Calculated properties

Within r2SCAN, Sc₆PdGe₂ (P-62m) is found to have an interband ε2 (0.5 eV) of 44, an interband ε2 (0.75 eV) of 34, an interband ε2 (1 eV) of 34, an interband ε2 (1.25 eV) of 23, an interband ε2 (1.5 eV) of 20 and an interband ε2 (2 eV) of 11.

Within r2SCAN+U, CaFeV(P₂O₇)₂ (P1) is found to have a field gradient Vzz (Ca) of -5.32 ×10²¹ V/m², a field gradient's asymmetry (Ca) of 0.57, a quadrupole coupling size (Ca) of 5.25 MHz, a highest NQR line (Ca) of 1.09 MHz, a field gradient Vzz (Fe) of 16.5 ×10²¹ V/m² and a field gradient's asymmetry (Fe) of 0.22.